DFT results

DFT-PBE run on α-Ti finished: unit-cell volume (2 atoms) = 34.79 Å³
DFT-PBEsol run on intermetallic Ti2TaIn [P4/mmm] finished: unit-cell volume (Z = 1) = 71.05 Å³